Formula & Space group & Method & Remark & Total magnetic moment per formula unit [μB] \\
\hline
orthorhombic gadolinium platinum nickel phosphide Gd$_2$PtNiP$_2$ & Pmc2$_1$ & PBE+U & another spin order may be lower & 14.43 \\
tetragonal TiTaCu$_2$ intermetallic & P4/mmm & LDA & - & 0.00 \\
CuSnTaS5 & P21/m & r2SCAN+rVV10 & - & 0.00 \\
tetragonal Rb$_3$Li(O$_2$)$_4$ & I4/mmm & HSE06 & the magnetic order is undecided & 4.00 \\
monoclinic strontium cobalt protactinium oxide SrCoPaO$_5$ & C2/c & r2SCAN+U & - & 0.00 \\
BaPbCo2Fe2F12 & Cc & HSE06 & - & 2.00 \\
orthorhombic radium barium copper arsenide RaBaCu$_4$As$_4$ & Cmmm & r²SCAN & - & 0.00 \\
hexagonal chromium aluminum nitride Cr$_4$AlN$_3$ & P6$_3$/mmc & HSE06 & another spin order may be lower & 11.28 \\